{"compound": "MgAl6O10", "space_group": "No. 8", "method": "DFT-HSE06", "theoretical band gap [eV]": 3.84}
{"compound": "InGaPSb", "space_group": "No. 31", "method": "SCAN+rVV10", "density of states within about 0.2 eV of the Fermi level [states/eV per atom]": 0.023}
{"compound": "Mg5Sb3", "space_group": "No. 8", "method": "r2SCAN+rVV10", "electrons outside the atoms per formula unit": 0.46}
{"compound": "K2WCl6", "space_group": "C2/m", "method": "r2SCAN+U+rVV10", "Curie Weiss temperature [K]": -12, "experiment": "K2WCl6 (Fm-3m): Curie-Weiss temperature = -180 K"}
{"compound": "La3Pd2CuAl3", "space_group": "No. 189", "method": "DFT-r2SCAN", "unscreened plasma energy of free electrons [eV]": 3.22, "least unscreened plasma energy over polarisations [eV]": 2.69, "lowest plasmon [eV]": 12.74, "plasmonic quality −ε1/ε2 at 633 nm": 0.18, "sunlight absorbed by an opaque piece [%]": 41, "daylight through a 10 nm film [%]": 23}
{"compound": "GdNbSiN4", "space_group": "No. 14", "method": "DFT-r2SCAN", "magnetic moment [μB per atom]": 0.00}
{"compound": "zinc-blende InP", "space_group": "F-43m", "system": "C on P's site next to P on In's site", "method": "DFT-r2SCAN", "binding energy (positive if they attract) (C_P(-1) + P_In(+2) → C_P–P_In(+1)) [eV]": 0.93, "binding energy (positive if they attract) (C_P(-1) + P_In(+1) → C_P–P_In(0)) [eV]": 0.66, "binding energy (positive if they attract) (C_P(-1) + P_In(0) → C_P–P_In(-1)) [eV]": 0.45}
{"compound": "Ga7P6As", "space_group": "R3", "system": "neutral Ga vacancy (site 2 of 3), 28-atom cell, from the pure elements", "method": "OFR2", "remark": "doubtful: it includes the strain energy of another functional's geometry", "formation energy [eV]": 4.34}
{"compound": "Pd3Au7", "space_group": "Cm", "method": "DFT-r2SCAN", "bulk modulus [GPa]": 164}
{"compound": "BaAl2GeS6", "space_group": "No. 1", "method": "DFT-r2SCAN", "refractive indices for light polarised (at θ = 42° from z and φ = −124° from x)": 2.170, "refractive indices for light polarised (at θ = 73° from z and φ = 125° from x)": 2.201, "refractive indices for light polarised (at θ = 54° from z and φ = 22° from x)": 2.241}
{"compound": "BeZnSi2As4", "space_group": "No. 121", "system": "temperature: 300, mass of: Si, mass: 72.6", "method": "Boltzmann equation in the hybrid HSE06, with Si's mass set to 72.6", "mean lattice thermal conductivity at 300 K by the Boltzmann equation in HSE06, with one element's mass changed [W/(m K)]": 35.45, "lattice thermal conductivity in its best direction at 300 K by the Boltzmann equation in HSE06, with one element's mass changed [W/(m K)]": 38.06, "lattice thermal conductivity in its worst direction at 300 K by the Boltzmann equation in HSE06, with one element's mass changed [W/(m K)]": 30.24, "ratio of the best direction's lattice thermal conductivity to the worst's at 300 K by the Boltzmann equation in HSE06, with one element's mass changed": 1.26, "mean lattice thermal conductivity with one isotope of each element at 300 K by the Boltzmann equation in HSE06, with one element's mass changed [W/(m K)]": 36.63, "mean width of the phonons, as a share of their frequency, at 300 K by the Boltzmann equation in HSE06, with one element's mass changed [%]": 0.35}
{"compound": "La2Rh4CuSb3", "space_group": "No. 115", "method": "DFT-r2SCAN", "electrons per atom (filled shells, Cu 3d)": 9.7, "band centre from the Fermi level (filled shells, Cu 3d) [eV]": -2.59, "electrons per atom (filled shells, Sb 5s)": 1.5, "band centre from the Fermi level (filled shells, Sb 5s) [eV]": -10.28, "electrons per atom (filled shells, Sb 5p)": 3.3, "band centre from the Fermi level (filled shells, Sb 5p) [eV]": -3.82}
{"compound": "Pd3AgB", "space_group": "No. 38", "method": "DFT-r2SCAN", "mean interband ε2 from 800 to 2500 nm": 23}
{"compound": "C18H38FeN14Ni", "space_group": "P-1", "method": "r2SCAN+rVV10", "energy above hull [meV/atom]": 139, "cohesive energy [eV/atom]": 4.35, "density [g/cm³]": 1.59}
{"compound": "CdSnS", "space_group": "No. 63", "system": "at 1 GPa", "method": "rev-vdW-DF2", "density of states within about 0.2 eV of the Fermi level [states/eV per atom]": 0.262}
{"compound": "Cs2UO2Br4", "space_group": "No. 14", "system": "at 300 K", "method": "r2SCAN+rVV10", "frequency below which heat is carried (50%) [cm-1]": 19}
{"compound": "La2NiAuC", "space_group": "No. 123", "method": "DFT-r2SCAN", "permittivity at 633 nm (ε1)": -2.2, "permittivity at 633 nm (ε2)": 15}
{"compound": "CaAg2Zn2", "space_group": "No. 139", "method": "DFT-r2SCAN", "interband ε2 (3 eV)": 2.4, "interband ε2 (5 eV)": 5.0}
{"compound": "ZnTiN2", "space_group": "P3m1", "method": "r2SCAN shifted to the HSE06 gap", "refractive index at 589 nm (across c)": 3.56, "refractive index at 589 nm (along c)": 3.08}
{"compound": "NbCo6Ti5", "space_group": "Cmmm", "system": "at 4 GPa", "method": "DFT-PBEsol", "remark": "doubtful: the average over energy may be far from the value at the Fermi level itself, and can even change the other way", "density of states within about 0.4 eV of the Fermi level [states/eV per atom]": 1.159}
{"compound": "V5MoRu2", "space_group": "No. 139", "method": "DFT-r2SCAN", "volume [Å³ per atom]": 13.5}
{"compound": "Zr2V3Si4", "space_group": "Pnma", "system": "(011) surface", "method": "DFT-r2SCAN", "work function [eV]": 3.99}
{"compound": "Cu2ScO4", "space_group": "No. 15", "system": "(111) slab, a half-occupied layer of Cu termination above 2 O", "method": "DFT-r2SCAN", "surface energy [J/m²]": 1.27}
{"compound": "Bi3InS6", "space_group": "No. 160", "method": "HSE06 with spin–orbit coupling", "undoped conductivity over relaxation time (600 K) [×10¹⁸ per Ω m s]": 0.0015, "undoped conductivity over relaxation time (900 K) [×10¹⁸ per Ω m s]": 0.035}
{"compound": "Pm-3m RuAl(110)/Ia-3 Sc2O3(110) interface", "method": "r2SCAN+rVV10 with HSE06 band edges", "remark": "this method failed a lab check: a barrier's change between two metals on one substrate", "electron barrier [eV]": 2.10, "hole barrier [eV]": 3.59}
{"compound": "Cs2Tl2Sb", "space_group": "No. 15", "method": "r2SCAN+rVV10", "states at Fermi level with spin-orbit coupling [per eV per atom]": 0.17}
{"compound": "Ta2NbSe2S4", "space_group": "No. 8", "system": "(001) slab", "method": "r2SCAN+rVV10", "surface energy [J/m²]": 0.18}
{"compound": "ZrTiNi", "space_group": "No. 62", "method": "DFT-r2SCAN", "resistivity times mean free path along worst axis [×10⁻¹⁶ Ω m²]": 22.1}
{"compound": "BaNb2N4", "space_group": "No. 9", "method": "DFT-r2SCAN", "shear modulus [GPa]": 17.1, "Young's modulus [GPa]": 44.3, "Poisson ratio": 0.29, "density [g/cm³]": 4.65, "hydrostatic bulk modulus [GPa]": 27.4, "universal anisotropy index": 4.0}
{"compound": "CaLaFeWO6", "space_group": "P1", "method": "r2SCAN+U", "sizes of spin moments (with spin-orbit coupling, Fe) [μB]": 3.41, "sizes of spin moments (with spin-orbit coupling, W) [μB]": 0.38}
{"compound": "ilmenite CdTiO3", "space_group": "No. 148", "system": "at 600 K", "method": "DFT-r2SCAN", "lattice thermal conductivity within one 100 nm grain (a) [W/(m K)]": 2.7, "lattice thermal conductivity within one 100 nm grain (b) [W/(m K)]": 2.7, "lattice thermal conductivity within one 100 nm grain (c) [W/(m K)]": 2.2}
{"compound": "Li2CdGeBr6", "space_group": "No. 146", "method": "r2SCAN+rVV10", "electron mass (in the ab plane) [m_e]": 1.2, "electron mass (along c) [m_e]": 0.77}